Calculated properties

Task: estimate the DFT-r2SCAN result for YCo2Al3 (space group P6/mmm).
Answer: Vzz(Co) -1.74 ×10²¹ V/m², Co-site field-gradient asymmetry parameter 0.16, absolute value of the nuclear quadrupole coupling constant of cobalt 17.7 MHz and highest Co NQR frequency 3.78 MHz

Q: What does DFT-r2SCAN give for Mg2ZrPt (space group #63)?
A: The Vzz(Mg) is -1.52 ×10²¹ V/m², the Mg-site field-gradient asymmetry parameter is 0.62, the absolute value of the nuclear quadrupole coupling constant of magnesium is 7.31 MHz, the highest Mg NQR frequency is 2.06 MHz, the Vzz(Zr) is 11.8 ×10²¹ V/m² and the Zr-site field-gradient asymmetry parameter is 0.39.

Q: What does DFT-r2SCAN give for Sr4OF6 (space group #137)?
A: The Vzz(Sr) is -7.76 ×10²¹ V/m², the Sr-site field-gradient asymmetry parameter is 0.23, the absolute value of the nuclear quadrupole coupling constant of strontium is 57.2 MHz, the highest Sr NQR frequency is 9.50 MHz, the Vzz(O) is 1.90 ×10²¹ V/m² and the O-site field-gradient asymmetry parameter is 0.00.

Task: estimate the DFT-r2SCAN result for TiMnGa2 (space group P4/mmm).
Answer: Vzz(Ti) 3.18 ×10²¹ V/m², Ti-site field-gradient asymmetry parameter 0.00, absolute value of the nuclear quadrupole coupling constant of titanium 19.0 MHz, highest Ti NQR frequency 4.06 MHz, Vzz(Mn) 4.14 ×10²¹ V/m² and Mn-site field-gradient asymmetry parameter 0.00

Q: What does DFT-r2SCAN give for ZrAgInSn (space group #47)?
A: The Vzz(In) is 13.6 ×10²¹ V/m², the In-site field-gradient asymmetry parameter is 0.77, the absolute value of the nuclear quadrupole coupling constant of indium is 255 MHz, the highest In NQR frequency is 40.3 MHz, the Vzz(Sn) is 22.0 ×10²¹ V/m² and the Sn-site field-gradient asymmetry parameter is 0.28.

Task: estimate the DFT-r2SCAN result for KDA (KH2AsO4) (space group #122).
Answer: Vzz(O) 12.5 ×10²¹ V/m², O-site field-gradient asymmetry parameter 0.51, absolute value of the nuclear quadrupole coupling constant of oxygen 7.74 MHz and highest O NQR frequency 2.22 MHz

Q: What does DFT-r2SCAN give for Y3MgCu2AgIn2 (space group #38)?
A: The Vzz(Mg) is 0.24 ×10²¹ V/m², the Mg-site field-gradient asymmetry parameter is 0.79, the absolute value of the nuclear quadrupole coupling constant of magnesium is 1.16 MHz, the highest Mg NQR frequency is 0.316 MHz, the Vzz(Cu) is 3.16 ×10²¹ V/m² and the Cu-site field-gradient asymmetry parameter is 0.39.

Task: estimate the DFT-r2SCAN result for La2YSnC (space group #123).
Answer: Vzz(Sn) -6.93 ×10²¹ V/m², Sn-site field-gradient asymmetry parameter 0.00, Vzz(C) 0.35 ×10²¹ V/m² and C-site field-gradient asymmetry parameter 0.00

Q: What does r²SCAN+rVV10 give for CsKTlCl3 (space group #11)?
A: The Vzz(Cs) is -2.24 ×10²¹ V/m², the Cs-site field-gradient asymmetry parameter is 0.01, the absolute value of the nuclear quadrupole coupling constant of cesium is 0.186 MHz, the highest Cs NQR frequency is 0.040 MHz, the Vzz(K) is -1.20 ×10²¹ V/m² and the K-site field-gradient asymmetry parameter is 0.41.

Task: estimate the DFT-r2SCAN result for Y2Rh3Zn (space group #166).
Answer: Vzz(Y) 1.64 ×10²¹ V/m², Y-site field-gradient asymmetry parameter 0.00, Vzz(Rh) 9.98 ×10²¹ V/m², Rh-site field-gradient asymmetry parameter 0.96, Vzz(Zn) -5.80 ×10²¹ V/m² and Zn-site field-gradient asymmetry parameter 0.00

Q: What does DFT-r2SCAN give for Na2ZnAsH (space group #11)?
A: The Vzz(Zn) is 4.25 ×10²¹ V/m², the Zn-site field-gradient asymmetry parameter is 0.29, the absolute value of the nuclear quadrupole coupling constant of zinc is 12.5 MHz, the highest Zn NQR frequency is 3.70 MHz, the Vzz(As) is -4.66 ×10²¹ V/m² and the As-site field-gradient asymmetry parameter is 0.39.

Task: estimate the DFT-r2SCAN result for SnWO4 (space group #13).
Answer: Vzz(Sn) -13.7 ×10²¹ V/m², Sn-site field-gradient asymmetry parameter 0.57, Vzz(W) 16.5 ×10²¹ V/m² and W-site field-gradient asymmetry parameter 0.47

Task: estimate the r²SCAN+rVV10 result for Tl3ScPu2S6 (space group C2/m).
Answer: Vzz(Sc) 0.51 ×10²¹ V/m², Sc-site field-gradient asymmetry parameter 0.34, absolute value of the nuclear quadrupole coupling constant of scandium 2.73 MHz and highest Sc NQR frequency 0.578 MHz

Q: What does DFT-r2SCAN give for Pd2Cu (space group #139)?
A: The Vzz(Pd) is -1.95 ×10²¹ V/m², the Pd-site field-gradient asymmetry parameter is 0.00, the absolute value of the nuclear quadrupole coupling constant of palladium is 31.1 MHz, the highest Pd NQR frequency is 9.33 MHz, the Vzz(Cu) is -0.75 ×10²¹ V/m² and the Cu-site field-gradient asymmetry parameter is 0.00.

Task: estimate the DFT-r2SCAN result for Ac2In(SH)S4 (space group Cmc21).
Answer: Vzz(In) 2.90 ×10²¹ V/m², In-site field-gradient asymmetry parameter 0.59, absolute value of the nuclear quadrupole coupling constant of indium 54.1 MHz, highest In NQR frequency 8.76 MHz, Vzz(H) 2.17 ×10²¹ V/m² and H-site field-gradient asymmetry parameter 0.00

Task: estimate the r²SCAN+rVV10 result for Ba7AgBi2O2 (space group #139).
Answer: Vzz(O) 2.79 ×10²¹ V/m², O-site field-gradient asymmetry parameter 0.15, absolute value of the nuclear quadrupole coupling constant of oxygen 1.73 MHz and highest O NQR frequency 0.516 MHz